## trigonal Pd3Au2Bi (P-3m1)
r²SCAN results
CIELAB lightness L*: 79
CIE a*: -3
b* coordinate in CIELAB colour space: 1
CIE 1976 a,b chroma: 3

## CsCaInBr2Cl4 (C2)
HSE06 results
theoretical energy band gap: 4.64 eV

## CdI2 on GaSe
r2SCAN+rVV10 with HSE06 band edges results
conduction-band edge of CdI2 above that of GaSe: -0.197 eV

## orthorhombic La3GdO4Cl4 (Pmm2)
an estimate of Ce³⁺'s light (r2SCAN+U ΔSCF and a learned potential's force constants, scaled to measurement) results
estimated photon energy of 5d → 4f emission from trivalent cerium: 3.23 eV

## orthorhombic aluminium tungstate (Pbcn)
MS2 results
V/N: 15.4 Å^3/atom

## AgRh2S4 (Fd-3m), (110) surface
r²SCAN results
surface energy: 0.88 J m⁻²

## rock salt nickelous oxide, (100) slab
r²SCAN results
surface IP: 4.78 eV
lab value: NiO (Fm-3m): surface ionisation energy 5.4 eV

## orthorhombic LiAlP4O12 (Pbcn)
r²SCAN results
V/N: 12.8 Å^3/atom

## monoclinic SnGeSeTe (P2_1/m), +1% uniaxial deformation along [010]
rVV10 results
strain energy E_s: 0.357 meV atom⁻¹
uniaxial tensile stress (negative in compression): 0.402 GPa

## ZrMo4, thin film exposing the (100) face, t_film ≈ 7 Å, surface ∥ parent {210}_cubic, outermost Mo → W
GGA-PBEsol results
theoretical energy band gap: 0.00 eV

## orthorhombic AgScHfS4 (Imma), at T = 600 K
r²SCAN results
κ_ph: 1.4 W/m·K
lattice thermal conductivity κ_pure of isotopically pure material: 1.4 W/m·K
lattice thermal conductivity including grain-boundary scattering (100 nm grains): 1.1 W/m·K
thermal diffusivity of the lattice: 0.73 mm²/s
volumetric heat capacity at constant volume: 1.85 MJ/(m³ K)
anharmonic linewidth/frequency (heat-capacity-weighted, %): 5.5

## CuTi2Se4 (C2/m)
r²SCAN results
mean Bader charge on copper atoms: 0.53 e
mean Bader charge on titanium atoms: 1.64 e
mean Bader charge on selenium atoms: -0.95 e

## cubic Ta3Ru (Pm-3n)
r²SCAN results
first-neighbor distance r(Ta–Ta): 2.57 Å
closest Ta–Ru contact distance: 2.87 Å

## monoclinic Li3Mg2UO6 (C2/m)
HSE06 results
theoretical energy band gap: 4.00 eV

## La2IrSn3 (Cm)
r²SCAN results
mean interband ε″ (800–2500 nm): 35

## Mg3Al2Si3O12 garnet
r²SCAN results
mean Bader charge on magnesium atoms: 1.79 e
mean Bader charge on aluminum atoms: 2.61 e
mean Bader charge on silicon atoms: 3.31 e
mean Bader charge on oxygen atoms: -1.71 e